* Hf2SnSb3 (P-4m2): r2SCAN+rVV10 unit cell volume (6 atoms) 141.2 Å³
* tetragonal VHf₂Si₂ (P4/mbm, No. 127): DFT (r2SCAN) unit cell volume (Z = 2) 163.4 Å³
* orthorhombic TiPbCSn (Pmm2, No. 25): DFT (PBEsol) unit cell volume 84.47 Å³, number of formula units Z 1
* NaCu2Te2 (P-3m1): DFT (LDA) unit cell volume (5 atoms) 109.5 Å³
* orthorhombic Ga₁₀Ru₁₂Ta₃Ge (Amm2, No. 38): DFT (r2SCAN) unit cell volume (52 atoms) 734.2 Å³, volume per atom 14.12 Å³
* TlAg16Ga7B8O32 (I-4): r2SCANh unit cell volume (Z = 2) 1454 Å³
* monoclinic InAuCl₄ (C2/m, No. 12): PET-OMAD-S+D3(BJ) (machine-learned potential) unit cell volume (12 atoms) 285.0 Å³, volume per atom 23.75 Å³
* rhombohedral AlAuAg₂Sc₄ (R3̄m, No. 166): DFT (PBEsol) unit cell volume (hexagonal axes, Z = 3) 460.7 Å³